DFT results

We ran r2SCAN+rVV10 with HSE06 band edges on V(Cs) in CsYCdSe₃ in Cmcm (remark: further charges may be stable) and found that its (0/−) acceptor level above the valence band is 0.48 eV and its (0/−) acceptor level below the conduction band is 2.66 eV.
We ran HSE06 on interstitial Mg in Mg2NF in I41/amd (remark: further charges may be stable) and found that its (2+/0) transition level above the valence band is 3.25 eV and its (2+/0) transition level below the conduction band is 0.35 eV.
When Cuᵢ in α-quartz silica is calculated with r2SCAN, the (2+/+) double donor level above the valence band is 0.52 eV.
When V(S) in Na₂Ba₂UO₂S₄ in P1̄ (site 2i at 0.32 0.66 0.82) is calculated with DD-RSH-CAM (remark: further charges may be stable), the (2+/+) double donor level above the valence band is 1.86 eV, the (2+/+) double donor level below the conduction band is 1.80 eV, the (+/0) donor level above the valence band is 2.99 eV and the (+/0) donor level below the conduction band is 0.67 eV.
We ran DD-RSH-CAM on Hᵢ in YSc₅N₆ in C2/m and found that its (+/0) donor level above the valence band is 0.97 eV and its (+/0) donor level below the conduction band is 0.00 eV.
We ran HSE06 on V(La) in tetragonal lanthanum niobate and found that its (−/3−) transition level above the valence band is 1.54 eV and its (−/3−) transition level below the conduction band is 4.24 eV.
We ran HSE06 on Cl(Se) in InSbSe in Cm (site 2a at 0.89 0 0.22) and found that its (+/−) transition level above the valence band is 1.35 eV and its (+/−) transition level below the conduction band is 0.16 eV.
We ran r2SCAN with HSE06 band edges on As on Mg's site in Mg2AsN3 in Cmc21 (remark: further charges may be stable) and found that its (3+/+) transition level above the valence band is 1.26 eV, its (3+/+) transition level below the conduction band is 2.84 eV, its (+/0) donor level above the valence band is 3.10 eV, its (+/0) donor level below the conduction band is 1.00 eV, its (0/−) acceptor level above the valence band is 3.17 eV and its (0/−) acceptor level below the conduction band is 0.93 eV.
We ran r2SCAN with HSE06 band edges on F(O) in Ca₂VO₄Cl in Pbcm (site 8e at 0.21 0.57 0.03) (remark: further charges may be stable) and found that its (+/0) donor level above the valence band is 3.11 eV and its (+/0) donor level below the conduction band is 1.82 eV.
We ran r2SCAN with HSE06 band edges on W vacancy in scheelite-type BaWO4 in I41/a and found that its (−/3−) transition level above the valence band is 3.78 eV and its (−/3−) transition level below the conduction band is 2.54 eV.
When V(O) in Li₄Ca(BO₃)₂ in Pnnm (site 4g at 0.07 0.65 0) is calculated with r2SCAN with HSE06 band edges (remark: further charges may be stable), the (2+/+) double donor level above the valence band is 3.02 eV, the (2+/+) double donor level below the conduction band is 3.66 eV, the (+/0) donor level above the valence band is 3.37 eV and the (+/0) donor level below the conduction band is 3.31 eV.
When Nb(Zr) in ferroelectric orthorhombic zirconium dioxide is calculated with HSE06, the (+/0) donor level above the valence band is 3.69 eV, the (+/0) donor level below the conduction band is 1.81 eV, the (0/−) acceptor level above the valence band is 4.25 eV and the (0/−) acceptor level below the conduction band is 1.25 eV.
When Al on Hf's site in HfO2 in Pca21 is calculated with HSE06, the (+/−) transition level above the valence band is 1.26 eV and the (+/−) transition level below the conduction band is 4.83 eV.
When Hᵢ in YIrF₆ in R3̄ is calculated with HSE06, the (+/−) transition level above the valence band is 1.76 eV and the (+/−) transition level below the conduction band is 2.74 eV.
We ran r2SCAN with HSE06 band edges on V(Al) in LAO in Cmcm (site 4c at 0 0.41 0.25) and found that its (3+/2+) triple donor level above the valence band is 0.89 eV, its (3+/2+) triple donor level below the conduction band is 5.19 eV, its (2+/+) double donor level above the valence band is 1.36 eV, its (2+/+) double donor level below the conduction band is 4.72 eV, its (2−/3−) triple acceptor level above the valence band is 2.38 eV and its (2−/3−) triple acceptor level below the conduction band is 3.70 eV.
When F on O's site in AgMnO4 in P21/c (site 4e at 0.23 0.56 0.48) is calculated with r2SCAN with HSE06 band edges, the (0/−) acceptor level above the valence band is 1.12 eV and the (0/−) acceptor level below the conduction band is 0.32 eV.
When V(Se) in ordered ZnSe₀.₅S₀.₅ in P4̄m2 is calculated with HSE06 (remark: further charges may be stable), the (2+/0) transition level above the valence band is 1.43 eV, the (2+/0) transition level below the conduction band is 1.33 eV, the (0/2−) transition level above the valence band is 2.48 eV and the (0/2−) transition level below the conduction band is 0.28 eV.
We ran HSE06 on V(Te) in B8 magnesium telluride (remark: further charges may be stable) and found that its (2+/+) double donor level above the valence band is 1.42 eV and its (2+/+) double donor level below the conduction band is 0.09 eV.
When V(Se) in YScO₂Se in P2₁/m is calculated with DD-RSH-CAM (remark: further charges may be stable), the (2+/+) double donor level above the valence band is 2.02 eV, the (2+/+) double donor level below the conduction band is 1.81 eV, the (+/0) donor level above the valence band is 2.75 eV and the (+/0) donor level below the conduction band is 1.08 eV.
We ran DD-RSH-CAM on Sb on Te's site in trigonal Te in P3121 and found that its (0/−) acceptor level above the valence band is 0.00 eV and its (0/−) acceptor level below the conduction band is 0.45 eV.
When In on Ta's site in B-Ta2O5 in C2/c is calculated with r2SCAN with HSE06 band edges (remark: further charges may be stable), the (−/2−) double acceptor level above the valence band is 1.26 eV and the (−/2−) double acceptor level below the conduction band is 3.43 eV.
When F(O) in LiZn(CO₃)(OH) in Pmn2₁ (site 2a at 0 0.53 0.94) is calculated with HSE06, the (+/−) transition level above the valence band is 4.01 eV and the (+/−) transition level below the conduction band is 1.92 eV.
We ran HSE06 on N(S) in defect chalcopyrite zinc thiogallate and found that its (0/−) acceptor level above the valence band is 1.37 eV and its (0/−) acceptor level below the conduction band is 2.17 eV.
When Bi on Te's site in rhombohedral Bi2Te3 in R-3m (site 6c at 0 0 0.21) is calculated with HSE06, the (0/−) acceptor level above the valence band is 0.00 eV and the (0/−) acceptor level below the conduction band is 0.87 eV.